## Pt-Co-Ag-Cu compound PtCo₃Ag₃Cu (P4̄m2, No. 115)
PBEsol results
density: 11.67 g/cm³
mean distance to the nearest neighbour: 2.583 Å
lattice constant a: 3.844 Å
lattice constant c: 7.309 Å
mean distance from the Pt site to its 12 nearest neighbours: 2.749 Å